Simulation summary

- Co4SiGe3 (space group R3): GGA-PBEsol unit-cell volume (hexagonal axes) 277.6 Å³, number of atoms in the cell 24
- TiTaGe2 (space group R-3m): MACE-MPA-0 (machine-learned potential) volume of the conventional unit cell (hexagonal axes) 207.7 Å³, number of formula units Z 3
- trigonal K3NaSe2O8: r2SCAN+rVV10 volume of the conventional unit cell 214.8 Å³, number of atoms in the cell 14
- Bi2Al4O9 (space group Pbam): GGA-PBEsol volume of the conventional unit cell (30 atoms) 357.9 Å³, volume per atom 11.93 Å³
- Na5Np3O12 (space group P-62m): r²SCAN unit cell volume (20 atoms) 274.6 Å³, volume per atom 13.73 Å³
- CoPtNi5 (space group R3m): GGA-PBEsol cell volume V (hexagonal axes, Z = 3) 237.6 Å³
- Ni5AgSe (space group P4/mmm): HISS unit cell volume (Z = 1) 87.51 Å³
- Au4C6Se3S3 (space group P1): PET-OMAD-S (machine-learned potential) unit cell volume 293.6 Å³, number of formula units Z 1
- NaLi2H3I2ClBr3 (space group P1): r²SCAN volume of the unit cell (12 atoms) 333.4 Å³, volume per atom 27.78 Å³
- Ta5Nb4Au2 (space group P-1): r²SCAN volume of the conventional unit cell (11 atoms) 195.7 Å³
- lithium thiogallate (LiGaS2) (space group I-42d): r2SCANh unit-cell volume 319.4 Å³, number of atoms in the cell 16, volume per atom 19.96 Å³
- ZrTaSnS6 (space group Cm): rev-vdW-DF2 unit cell volume 392.4 Å³, number of atoms in the cell 18
- Mg2GaAlIn2O8 (space group Cm): r²SCAN volume of the conventional unit cell 314.7 Å³, number of formula units Z 2, volume per atom 11.24 Å³
- Pd9Al2Sn (space group P-3m1): r²SCAN unit cell volume 180.4 Å³, number of formula units Z 1, volume per atom 15.04 Å³
- ZrTa2W2Cr (space group C2/m): GGA-PBEsol unit cell volume (Z = 2) 202.5 Å³
- In2AlP2Sb (space group Cm): GGA-PBEsol (remark: doubtful: it relaxed to a cell whose proportions differ from the given one's by over 8%) unit-cell volume (12 atoms) 316.6 Å³
- sodium selenite (Na2SeO3) (space group P2_1/c): r2SCAN+rVV10 unit cell volume 321.1 Å³, number of formula units Z 4
- In2PAs (space group P-4m2): GFN1-xTB (tight binding) cell volume V 109.0 Å³, number of formula units Z 1
- GeSi7 (space group Pmm2): LDA unit-cell volume 160.6 Å³, number of atoms in the cell 8
- K3Na6As2P (space group Immm): PET-OMat-S (machine-learned potential) volume of the conventional unit cell 605.6 Å³, number of atoms in the cell 24, volume per atom 25.23 Å³
- Ga3Sn (space group Cm): GGA-PBEsol volume of the unit cell 173.8 Å³, number of formula units Z 2, volume per atom 21.73 Å³
- PbSn4Te5 (space group I4/mmm): GGA-PBE cell volume V (20 atoms) 679.3 Å³
- Ga2AsN (space group P-4m2): GGA-PBE cell volume V (4 atoms) 69.94 Å³
- LaPdGe2Si (space group I4mm): r²SCAN cell volume 195.7 Å³, number of atoms in the cell 10